Calculated properties

Compound, Space group, Method, Result
Sc2MnNi, P4/mmm, PET-OMat-S (machine-learned potential), unit cell volume (Z = 1) 65.87 Å³
Cs2Rb5CuF9, C2/m, r2SCAN, unit cell volume (34 atoms) 751.4 Å³; volume per atom 22.10 Å³
RbAgMg2Sb2, P4mm, r2SCAN, unit cell volume 189.4 Å³; number of atoms in the cell 6
CrSbTe, P213, r2SCAN+rVV10, unit cell volume (Z = 4) 292.3 Å³